Calculated properties

At the r2SCAN+rVV10 level, NaAgUSe3 (space group Cmcm) shows a volume of 25.2 Å³/atom.